NbVPd10 [C2/m] was studied in BEEF-vdW (remark: another spin order may be lower), where its total magnetic moment equals 1.55 μB/formula unit.